monoclinic PtGeS$_4$ (P2/m, No. 10) by r2SCAN+rVV10 -> electron effective mass 0.64 m_e
hexagonal SrCaGa$_2$Sn$_2$ (P6$_3$/mmc, No. 194) by r²SCAN -> magnitude of C$_Q$(Ca) 0.707 MHz, highest Ca NQR frequency 0.152 MHz, V$_{zz}$ at the Ga nucleus 3.55 ×10²¹ V/m², η$_Q$(Ga) 0.00, magnitude of C$_Q$(Ga) 14.7 MHz, highest Ga NQR frequency 7.34 MHz
monoclinic Sn$_3$TiTeSe$_7$ (Cm, No. 8) by HSE06+D3(BJ) (remark: doubtful) -> calculated lowest direct bandgap 0.323 eV
orthorhombic AgCrF$_4$ (Cmmm, No. 65) by r2SCAN with spin–orbit coupling -> MAE per unit volume 0.10 MJ/m³, magnetocrystalline anisotropy energy 0.054 meV per magnetic atom, μ₀H_K 0.62 T, hardness parameter κ 0.87, upper limit of the energy product 34 kJ/m³, spin-only magnetisation 0.41 T